Simulation summary

[r2SCAN] SrCu5P2 [Immm]: volume = 15.0 Å³ per atom
[r2SCAN] monazite-type calcium sulphate, at 300 kelvin: frequency at 50% cumulative lattice thermal conductivity for 100 nm grains = 78 cm^-1, frequency at 90% cumulative lattice thermal conductivity for 100 nm grains = 232 cm^-1
[r2SCAN] TbPdTl [P-62m]: 5d-projected electron count per Tb site in the occupied bands = 2.0, occupied Tb 5d band center relative to the Fermi level = -2.34 eV, 4d-projected electron count per Pd site in the occupied bands = 9.3, occupied Pd 4d band center relative to the Fermi level = -3.22 eV, 6s-projected electron count per Tl site in the occupied bands = 1.3, occupied Tl 6s band center relative to the Fermi level = -7.01 eV
[PBEsol] B2NP [Pmc21], (110) surface, 7.5 Å film: CBM depth below vacuum = 4.20 eV
[HSE06] MnGa(AsO4)2 [C2]: volume = 15.4 Å³ per atom
[DD-RSH-CAM] YWN3 [C2/c], H interstitial (H_i): transition level ε(0/+1) measured from the VBM = 2.85 eV, transition level ε(0/+1) measured down from the CBM = 0.90 eV, transition level ε(-1/0) measured from the VBM = 3.45 eV, transition level ε(-1/0) measured down from the CBM = 0.30 eV
[r2SCAN] Sc3TiNb3N8 [R-3m]: single-crystal elastic constant C11 = 495 GPa, single-crystal elastic constant C12 = 123 GPa, single-crystal elastic constant C13 = 134 GPa, single-crystal elastic constant C33 = 439 GPa, single-crystal elastic constant C44 = 174 GPa, single-crystal elastic constant C14 = -23.8 GPa
[r2SCAN] La2Pd7In12 [P-6]: ρλ product along the least favorable axis = 54.5 ×10⁻¹⁶ Ω m²
[r2SCAN] Sr3In8Ga3 [Immm]: g(E_F) = 0.38 per eV per atom
[r²SCAN+U] PbLaFe2O6 [Imm2]: magnetic polarization J = 0.88 T, DOS spin polarization at E_F = 100 %
[r²SCAN+rVV10] ZrB12(100)/Ba3GeO(010) junction: shortest interfacial contact distance = 1.40 Å, interfacial dipole energy = 2.97 eV
[PET-OMat-S (machine-learned potential)] Ti4Mn3Fe [P4/mmm], +2% biaxial strain in the (100) plane: energy difference ΔE with respect to the unstrained lattice = 9.731 meV/atom, mean in-plane stress (negative in compression) = 5.691 GPa
[r²SCAN+rVV10] AgPuBr5 [C2/c]: theoretical energy gap = 0.45 eV
[r²SCAN+rVV10 with HSE06 band edges] Cs3Al2Sb3 [P21/m], antisite Sb on the Al sublattice (Sb_Al), growth conditions giving the lowest defect formation energy: defect formation energy with E_F halfway between the VBM and CBM = 0.90 eV
[DD-RSH-CAM] lithium carbodiimide [I4/mmm], substitutional O on the N site (O_N): transition level ε(0/+1) measured from the VBM = 4.46 eV, transition level ε(0/+1) measured down from the CBM = 2.44 eV, transition level ε(-1/0) measured from the VBM = 5.15 eV, transition level ε(-1/0) measured down from the CBM = 1.75 eV
[TASK] Si6H22N2O6P2 [P21/c]: theoretical minimum direct band gap = 5.049 eV
[r2SCAN] Rb3BiV2O8 [P-3m1]: valence-band separation E_v1 − E_v2 = 0.12 eV
[HSE06] CuCr4VOS7 [R3m]: theoretical smallest direct gap = 1.80 eV
[r2SCAN] RbZnBrCl2 [Pnma]: mass per unit volume = 3.29 g/cm3, E_hull (compound itself excluded from the hull) = 42 meV/atom, cohesive energy of the solid = 2.86 eV/atom
[PET-OMat-S (machine-learned potential)] Ag3PS4 [I-42m]: E_f = -0.19 eV/atom
[r2SCAN] Cr2Cu5Ga3 [P4/nmm]: mass per unit volume = 8.08 g/cm3, cohesive energy of the solid = 3.57 eV/atom, total density of states (TDOS) at E_F = 0.283 per eV per atom
[r2SCAN] Co2Al [Cmcm]: magnetic polarization J = 0.97 T, DOS spin polarization at E_F = -51 %
[r2SCAN] ScNbZn4 [F-43m]: volume = 15.8 Å³ per atom
[r²SCAN+rVV10] Na(100)/ErMg(100) junction: work per unit area to separate the interface into two free surfaces = 0.854 J m⁻², shortest interfacial contact distance = 3.56 Å, work function of Na minus that of ErMg = -0.420 eV